Simulation summary

compound; space group; experiment; method; result
Ag2S; P212121; "Ag2S (P21/c): cohesive energy = 3.03 eV per atom (heats of formation); Ag2S (acanthite, P21/c): density = 7.2 g/cm³ (printed as specific gravity)"; r2SCAN; "formation energy relative to the convex hull 21 meV/atom; cohesive energy 3.00 eV/atom; DOS at EF 0.017 per eV per atom; γ_bare 0.12 mJ/(mol K²); calculated density 7.50 g/cm³"
Sn5In3; #47; -; r2SCAN; "formation energy relative to the convex hull 146 meV/atom; cohesive energy 2.79 eV/atom; DOS at EF 0.49 per eV per atom; γ_bare 9.28 mJ/(mol K²); calculated density 7.22 g/cm³; SOC-corrected formation energy 0.149 eV/atom"
InPt4Sr; #216; -; r2SCAN; "formation energy relative to the convex hull 49 meV/atom; cohesive energy 5.18 eV/atom; DOS at EF 0.32 per eV per atom; γ_bare 4.50 mJ/(mol K²); calculated density 14.39 g/cm³; SOC-corrected formation energy -0.656 eV/atom"
Cu2Au3Al2; C2/m; -; r2SCAN; "formation energy relative to the convex hull 81 meV/atom; cohesive energy 3.81 eV/atom; DOS at EF 0.27 per eV per atom; γ_bare 4.41 mJ/(mol K²); calculated density 12.06 g/cm³; SOC-corrected formation energy -0.211 eV/atom"
Nb5Ge3; P63/mcm; Nb5Ge3 (W5Si3 type, I4/mcm): density = 8.55 g/cm³ (X-ray density); r2SCAN; "formation energy relative to the convex hull 78 meV/atom; cohesive energy 5.95 eV/atom; DOS at EF 0.54 per eV per atom; γ_bare 10.16 mJ/(mol K²); calculated density 8.37 g/cm³"
Be2Zr3B4; #12; -; r2SCAN; "formation energy relative to the convex hull 12 meV/atom; cohesive energy 6.28 eV/atom; DOS at EF 0.29 per eV per atom; γ_bare 6.12 mJ/(mol K²); calculated density 5.52 g/cm³"
GaZn5Cu; #15; -; r2SCAN; "formation energy relative to the convex hull 79 meV/atom; cohesive energy 1.99 eV/atom; DOS at EF 0.21 per eV per atom; γ_bare 3.36 mJ/(mol K²); calculated density 7.22 g/cm³"
InAg12Mg3; #123; -; r2SCAN; "formation energy relative to the convex hull 5 meV/atom; cohesive energy 2.73 eV/atom; DOS at EF 0.27 per eV per atom; γ_bare 10.2 mJ/(mol K²); calculated density 8.69 g/cm³"
Ga20Mo4Te; #87; -; r2SCAN; "formation energy relative to the convex hull 26 meV/atom; cohesive energy 3.41 eV/atom; DOS at EF 0.30 per eV per atom; γ_bare 17.5 mJ/(mol K²); calculated density 7.13 g/cm³; SOC-corrected formation energy -0.149 eV/atom"
Pd2W; #139; -; r2SCAN; "formation energy relative to the convex hull 56 meV/atom; cohesive energy 5.41 eV/atom; DOS at EF 0.74 per eV per atom; γ_bare 5.22 mJ/(mol K²); calculated density 14.61 g/cm³; SOC-corrected formation energy -0.013 eV/atom"
Al2InLa5; #140; -; r2SCAN; "formation energy relative to the convex hull 25 meV/atom; cohesive energy 4.06 eV/atom; DOS at EF 0.79 per eV per atom; γ_bare 14.80 mJ/(mol K²); calculated density 5.58 g/cm³"
RuVSi; #46; -; r2SCAN; "formation energy relative to the convex hull 52 meV/atom; cohesive energy 5.80 eV/atom; DOS at EF 0.56 per eV per atom; γ_bare 3.96 mJ/(mol K²); calculated density 7.42 g/cm³"